compound; functional; spacing [Å]
Ta (110) coating on TiO2-terminated SrTiO₃ (001) (cubic perovskite structure); r2SCAN+rVV10; 1.14
Ru (0001) coating on In₂O₃ (110) (bixbyite structure); r2SCAN+rVV10; 1.53
Ag(111) on Na2O(111) (antifluorite structure); r2SCAN+rVV10; 2.88
Ir (111) coating on ZnAl₂O₄ (001) (spinel structure); r2SCAN+rVV10; 1.96
Zr(0001) on TiSi(110) (FeB structure); r2SCAN+rVV10; 1.39
TiN (001) coating on MgSiN₂ (010) (β-NaFeO2 structure); r2SCAN+rVV10; 2.20
Au(111) on TeO2(100) (paratellurite structure); r2SCAN+rVV10; 2.88
RuAl (110) coating on V₂C (111) (ζ-Fe2N structure); r2SCAN+rVV10; 1.55
Tl (0001) coating on C (110) (diamond structure); r2SCAN+rVV10; 2.14
V(110) on LaOCl(001) (matlockite structure); r2SCAN+rVV10; 1.95
Pt₃Sn (111) coating on SrHfO₃ (001) (orthorhombic perovskite structure); r2SCAN+rVV10; 2.06
Pd (001) coating on SrO-terminated SrTiO₃ (001) (cubic perovskite structure); r2SCAN+rVV10; 2.38
Nb (110) coating on BaO-terminated BaSnO₃ (001) (cubic perovskite structure); r2SCAN+rVV10; 2.39
In (101) coating on BaO-terminated BaZrO₃ (001) (cubic perovskite structure); r2SCAN+rVV10; 2.85
Ni (111) coating on ZnWO₄ (010) (wolframite structure); r2SCAN+rVV10; 1.94
Sn (100) coating on TiO₂ (001) (brookite structure); r2SCAN+rVV10; 2.28
Pd(111) on HfO2(111) (baddeleyite structure); r2SCAN+rVV10; 1.76
Rh (001) coating on Sc₂Si₂O₇ (111) (thortveitite structure); r2SCAN+rVV10; 1.69
CuAu(101) on BeO(10−10) (wurtzite structure); r2SCAN+rVV10; 2.68